Simulation summary

According to DFT (r2SCAN), ZnPbSn2S2Se2 (P2/m) has a unit-cell volume (8 atoms) of 198.6 Å³.
According to DFT (r2SCAN), Zn4SeTe2S (Cm) has a unit cell volume of 395.4 Å³ and a number of atoms in the cell of 16.